First-principles data

Crystal	Space group	Theory	Hole effective mass along a direction 3° from [110] [m₀]	Hole effective mass along a direction 7° from [1−10] [m₀]
LiNa3O5Tc	P-1	r2SCAN	17	40